Computed values

DFT-PBEsol predicts that Rh1 Y6 Zn5 in C2/m has an electronic DOS in a window of about ±0.4 eV centered on the Fermi energy of 0.695 states/eV per atom.